crystal, space group, method, result
β-LiGaO2, -, r2SCAN+rVV10, magnetic moment per formula unit 0.00 μB
1T-CrSe2, -, r2SCAN, magnetic moment 2.30 μB per formula unit
Hf6CrRu5, Immm, r2SCAN, net moment per formula unit 1.83 μB
LaPdAuInSn, P4/nmm, r2SCAN, magnetic moment 0.00 μB per formula unit
NbCo2, P6_3/mmc, PBEsol, total magnetic moment 0.69 μB/formula unit
Fe5CoGa2, Amm2, r2SCAN, total magnetic moment 14.26 μB/formula unit
PbNb2Mo4S12, Pnnm, r2SCAN+rVV10, total magnetic moment per formula unit 0.00 μB
Ni5Ge3, C2/c, r2SCAN, total spin moment 0.00 μB/formula unit